DFT results

We ran optB88-vdW on Ca2Sn3PbTe6 in C2 (remark: doubtful: it includes the strain energy of another functional's geometry) and found that its enthalpy of mixing ΔH_mix from the Immm end members CaPb2Te3 and CaSn2Te3 is 0.779 meV/atom.